Calculated properties

Task: estimate the r2SCAN result for tetragonal CuNbZr (P4/nmm).
Answer: density of electronic states at εF 0.84 per eV per atom

Q: What does r2SCAN give for TiNi7 (P-6m2)?
A: The density of electronic states at εF is 1.48 per eV per atom.

Task: estimate the r2SCAN result for cubic YbZn13 (Fm-3c).
Answer: density of electronic states at εF 0.17 per eV per atom

Q: What does r2SCAN give for orthorhombic Rh3TaZr2 (Immm)?
A: The density of electronic states at εF is 0.41 per eV per atom.

Q: What does r2SCAN give for tetragonal BaSn2Zn2 (I4/mmm)?
A: The density of electronic states at εF is 0.23 per eV per atom.

Task: estimate the r2SCAN+rVV10 result for BaAgS5 (C2/c).
Answer: density of electronic states at εF 0.15 per eV per atom

Q: What does r2SCAN give for tetragonal GeNi9Zr2 (P4/mmm)?
A: The density of electronic states at εF is 0.16 per eV per atom.

Task: estimate the r2SCAN result for hexagonal AgAs2Hf6 (P-62m).
Answer: density of electronic states at εF 0.63 per eV per atom